LuCo$_{3}$B$_{2}$ (P6/mmm)
functional: r2SCAN
total spin moment: 0.27 μB per formula unit